{"compound": "rhombohedral InGa₃P₄", "space_group": "R3m", "method": "PBE", "unit cell volume (hexagonal axes) [Å³]": 533.5, "number of formula units Z": 3, "volume per atom [Å³]": 22.23}
{"compound": "trigonal Au₂Ga₂Se₃Te", "space_group": "P3m1", "method": "LDA", "cell volume [Å³]": 206.0, "number of atoms in the cell": 8, "volume per atom [Å³]": 25.75}
{"compound": "MoNbTi2O8", "space_group": "C2/m", "method": "SevenNet-l3i5 (machine-learned potential)", "unit cell volume (Z = 2) [Å³]": 278.1}
{"compound": "orthorhombic Cs₃Pu₂Br₇", "space_group": "Cmmm", "method": "r2SCAN+rVV10", "volume of the unit cell [Å³]": 952.3, "number of formula units Z": 2}
{"compound": "orthorhombic W₃Mo", "space_group": "Cmcm", "method": "PBEsol", "conventional cell volume [Å³]": 249.6, "number of atoms in the cell": 16, "volume per atom [Å³]": 15.60}
{"compound": "face-centered cubic Ti", "method": "SCAN", "cell volume V [Å³]": 68.55, "number of atoms in the cell": 4}
{"compound": "C15 Pt2La", "space_group": "Fd-3m", "method": "PBE", "cell volume V (24 atoms) [Å³]": 486.2}
{"compound": "MoSiC2", "space_group": "P-4m2", "method": "LDA", "volume of the conventional unit cell (Z = 1) [Å³]": 45.49, "volume per atom [Å³]": 11.37}
{"compound": "β-Si₃N₄", "space_group": "P6₃/m", "method": "r2SCAN+D3(BJ)", "unit cell volume (Z = 2) [Å³]": 144.5}
{"compound": "Pd", "space_group": "Fm-3m", "method": "SCAN", "unit cell volume [Å³]": 59.18, "number of atoms in the cell": 4, "volume per atom [Å³]": 14.80}
{"compound": "orthorhombic CsLiAu₂", "space_group": "Pmmn", "method": "r2SCAN", "conventional cell volume [Å³]": 517.6, "number of atoms in the cell": 16, "volume per atom [Å³]": 32.35}
{"compound": "Na3Hg", "space_group": "Fm-3m", "method": "r2SCAN", "unit cell volume [Å³]": 439.0, "number of atoms in the cell": 16, "volume per atom [Å³]": 27.44}
{"compound": "Eu3Rh3Sb4", "space_group": "I-43d", "method": "PBE+U", "cell volume V (Z = 4) [Å³]": 1004}
{"compound": "YTh4CdAs4", "space_group": "I4/m", "method": "r2SCAN", "unit-cell volume [Å³]": 550.2, "number of atoms in the cell": 20}
{"compound": "orthorhombic As₂Se₅", "space_group": "Fdd2", "method": "PBEsol", "cell volume V [Å³]": 2056, "number of formula units Z": 8}
{"compound": "tetragonal CaMg₂Hg₂", "space_group": "I4/mmm", "method": "MS0", "unit cell volume (10 atoms) [Å³]": 245.7}